{"formula": "Ni2 O7 Yb2", "sg": "Fd-3m", "xc": "r2SCAN+U", "conventional cell volume [Å³]": 916.1, "number of atoms in the cell": 88}
{"formula": "Mo3 Ta2", "sg": "P4/mmm", "xc": "PBEsol", "unit cell volume (10 atoms) [Å³]": 161.3, "volume per atom [Å³]": 16.13}
{"formula": "Au2 Ge1 Si1 Y2", "sg": "Cm", "xc": "PBEsol", "unit-cell volume [Å³]": 479.5, "number of formula units Z": 4}
{"formula": "Ca2HfSe4", "sg": "I4/mmm", "xc": "PET-MAD-S 1.6 (machine-learned potential)", "cell volume V (14 atoms) [Å³]": 388.4}
{"formula": "Cl8 Cu2 In1 K1", "sg": "P-1", "xc": "r2SCAN+rVV10", "conventional cell volume [Å³]": 321.0, "number of atoms in the cell": 12}
{"formula": "Ru2GaGe", "sg": "Fm-3m", "xc": "revTPSS", "volume of the conventional unit cell [Å³]": 214.2, "number of formula units Z": 4}
{"formula": "ordered Si2.5Ge0.5C2", "sg": "Imm2", "xc": "PET-MAD-S 1.6 (machine-learned potential)", "conventional cell volume [Å³]": 237.9, "number of atoms in the cell": 20}
{"formula": "Al3 N6 Sc2 Y1", "sg": "P3m1", "xc": "r2SCAN+rVV10", "conventional cell volume (12 atoms) [Å³]": 123.4}
{"formula": "Cr1 N1 Ti1", "sg": "P4/nmm", "xc": "r2SCAN", "unit cell volume (6 atoms) [Å³]": 64.44, "volume per atom [Å³]": 10.74}
{"formula": "Ag1 Mo1", "sg": "P-6m2", "xc": "PBEsol", "cell volume V (2 atoms) [Å³]": 31.70}
{"formula": "Co3 V1", "sg": "P63/mmc", "xc": "BEEF-vdW", "volume of the conventional unit cell (Z = 6) [Å³]": 268.6}
{"formula": "Ag3 S1 Se3 Ta1", "sg": "R3m", "xc": "PBEsol", "volume of the unit cell (hexagonal axes) [Å³]": 669.2, "number of atoms in the cell": 24}